At the r²SCAN level, Ta2Cr3Si [P63/mmc] shows a density of 11.13 g/cm³, an energy above competing phases of 22 meV/atom, a cohesive energy of 5.46 eV/atom and a states at Fermi level of 0.31 per eV per atom.

According to r²SCAN+rVV10, CuMg2GaS4 [I-42m] has a density of 3.16 g/cm³, an energy above competing phases of 53 meV/atom and a cohesive energy of 4.03 eV/atom.

According to r²SCAN, MgTiGa6 [P4/mmm] has a density of 6.250 g/cm³, a mean distance to the nearest neighbour of 2.824 Å, a lattice constant a of 5.740 Å, a lattice constant c of 3.956 Å and a mean distance from the Ti site to its 12 nearest neighbours of 2.832 Å.

According to r²SCAN, GdNiSb2 [P4/nmm] has a density of 8.45 g/cm³.

At the GGA-PBEsol level, Mg2Zn4GeO8 [I4/mmm] shows a density of 5.568 g/cm³, a mean distance to the nearest neighbour of 2.024 Å, a lattice constant a of 5.999 Å, a lattice constant c of 8.466 Å, a mean distance from Mg to its 6 nearest neighbours of 2.126 Å and a mean distance from Zn to its 6 nearest neighbours of 2.126 Å.

According to r²SCAN, Li2HfO3 [Cmmm] has a density of 6.30 g/cm³, an energy above competing phases of -20 meV/atom and a cohesive energy of 6.01 eV/atom. When Li2HfO3 (Cc) is measured, the density is 6.54 g/cm³ (directly measured, not X-ray density).

According to GGA-PBEsol, Tl3H2F [Immm] (at 1.5 GPa) has a density of 10.11 g/cm³.

According to r²SCAN, Y2RuO6 [P21/c] has a density of 5.58 g/cm³, an energy above competing phases of 32 meV/atom and a cohesive energy of 6.11 eV/atom.

At the r²SCAN level, Hg15Cd16RuO16Se16 [P1] shows a density of 7.79 g/cm³, an energy above competing phases of 151 meV/atom, a cohesive energy of 2.43 eV/atom and a states at Fermi level of 0.05 per eV per atom.

According to r²SCAN, Ca8InN4 [I4/m] has a density of 2.92 g/cm³.

At the a learned potential level, amorphous Si0.56Ta0.22Y0.22O1.38N0.41 shows a density of 4.471 g/cm³, a number density of 73.037 atoms/nm³ and a mean coordination of the cations of 4.842.

At the r²SCAN level, Ba8CuAuO8 [Cm] (NSP calculation) shows a density of 6.26 g/cm³ and a cohesive energy of 4.92 eV/atom.

At the r²SCAN+rVV10 level, Cu9Sn8Bi3 [R-3m] shows a density of 8.89 g/cm³, an energy above competing phases of 44 meV/atom, a cohesive energy of 3.60 eV/atom and a states at Fermi level of 0.34 per eV per atom.

According to r²SCAN+U, MgV3O7 [Cm] has a density of 3.64 g/cm³ and an energy above competing phases of 93 meV/atom.

At the r²SCAN+rVV10 level, Nd5AgTe4 [Immm] shows a density of 7.11 g/cm³, an energy above competing phases of 25 meV/atom and a states at Fermi level of 0.49 per eV per atom.

According to GGA-PBEsol, TaRh [Pmma] has a density of 15.23 g/cm³, a mean distance to the nearest neighbour of 2.729 Å, a lattice constant a of 4.562 Å, a lattice constant b of 2.810 Å, a lattice constant c of 4.828 Å and a mean distance from the Ta site to its 12 nearest neighbours of 2.808 Å.